DFT results

compound & symmetry & functional & result \\
\hline
intermetallic BaIr$_2$In$_8$ & C2/m & DFT (r2SCAN) & ρλ along the worst axis 46.4 ×10⁻¹⁶ Ω m² \\
intermetallic Ba$_3$Pt$_8$Sn & R3m & DFT (r2SCAN) & ρλ along the worst axis 29.9 ×10⁻¹⁶ Ω m² \\
Ca$_2$BN$_2$ & I4/mmm & DFT (r2SCAN) & ρλ along the worst axis 78.8 ×10⁻¹⁶ Ω m²; spin polarization P of the electric current -47 % \\
intermetallic La$_7$Zn$_3$ & C2/m & DFT (r2SCAN) & ρλ along the worst axis 34.6 ×10⁻¹⁶ Ω m² \\